Q: What does LDA give for CdZr2N (R-3m, #166)?
A: The formation energy is -1.21 eV/atom.